Calculated properties

When Sr6P2NCl3 (C2/m) is calculated with r2SCAN meta-GGA, the r2SCAN gap without the coupling is 1.83 eV.
When monoclinic CeNaP2Se6 (P21/c) is calculated with MS2, the formation energy is -0.84 eV per atom.
We ran HISS on orthorhombic CoB (cobalt monoboride) (Pnma) (+1.6% biaxial strain in the (001) plane) and found that its lowest optical phonon at the zone centre (negative if imaginary) is 177.8 cm⁻¹.
We ran r2SCAN meta-GGA on tetragonal Ca5Al2Bi intermetallic (I4/mcm) and found that its elastic constant (C11) is 59.6 GPa, its elastic constant (C12) is 17.8 GPa, its elastic constant (C13) is 23.5 GPa, its elastic constant (C33) is 37.1 GPa, its elastic constant (C44) is 24.3 GPa and its elastic constant (C66) is 27.8 GPa.
We ran r2SCAN meta-GGA on hexagonal InHf4AsN2 (P-6m2) and found that its shear modulus is 102 GPa, its Young's modulus is 254 GPa, its Poisson ratio is 0.25, its density is 12.1 g/cm³, its hydrostatic bulk modulus is 166 GPa and its universal anisotropy index is 0.10.
When SrBeTh2N4 (Cmcm) is calculated with r2SCAN meta-GGA, the electrons per atom (filled shells, Th 6d) is 1.8, the band centre from the valence band top (filled shells, Th 6d) is -2.49 eV, the electrons per atom (filled shells, Th 5f) is 0.7, the band centre from the valence band top (filled shells, Th 5f) is -1.38 eV, the electrons per atom (filled shells, N 2p) is 4.1 and the band centre from the valence band top (filled shells, N 2p) is -1.75 eV.
When GaAlBi2 (Aem2) is calculated with DFT-LDA (remark: doubtful: it includes the strain energy of another functional's geometry), the energy relative to the I-42d order is -0.555 meV/atom.
We ran r2SCAN+U on rhombohedral MnFe2Sb2P6O24 (R-3) (at 300 K) and found that its frequency below which heat is carried in 100 nm grains (90%) is 337 cm-1.
We ran DFT (PBEsol) on tetragonal Mn2B (dimanganese boride) (I4/mcm) and found that its density of states within about 0.2 eV of the Fermi level is 0.792 states/eV per atom.
When rhombohedral Ta2Mo2O11 (tantalum molybdenum oxide) (R-3m) is calculated with r2SCAN+rVV10 (remark: has imaginary modes; without LO-TO splitting), the highest zone-center phonon frequency is 1061 cm⁻¹.
We ran r2SCAN meta-GGA on NiAs-type MgSe (P63/mmc) (at 600 K) and found that its lattice thermal conductivity is 2.4 W/(m K), its isotopically pure lattice thermal conductivity is 2.4 W/(m K), its lattice thermal conductivity in 100 nm grains is 2.1 W/(m K), its lattice thermal diffusivity is 1.2 mm²/s, its isochoric heat capacity is 1.98 MJ/(m³ K) and its heat capacity weighted anharmonic linewidth percent of frequency is 6.9.
When trigonal CaYInBr6 (calcium yttrium indium bromide) (P-31c) is calculated with r2SCAN+rVV10, the energy above hull is 23 meV/atom, the cohesive energy is 3.87 eV/atom and the density is 3.78 g/cm³.
When tetragonal RhIrIn4 intermetallic (P4/mmm) is calculated with r2SCAN meta-GGA, the absorption of a small sphere in water (400 to 700 nm) is 24 μm²/μm³ and the absorption of a small sphere in water (700 to 1350 nm) is 10 μm²/μm³.
When tetragonal NiPd2Pt intermetallic (P4/mmm) is calculated with HSE06 hybrid DFT, the calculated band gap is 0.00 eV.
We ran r2SCAN+U on KNiO2 (Pmmn) and found that its shear modulus is 33 GPa and its Young's modulus is 86 GPa.
We ran HSE06 hybrid DFT on rhombohedral YKTeSe (R3m) and found that its calculated least direct gap is 3.05 eV, its calculated band gap with spin-orbit coupling is 1.82 eV and its calculated least direct gap with spin-orbit coupling is 2.94 eV.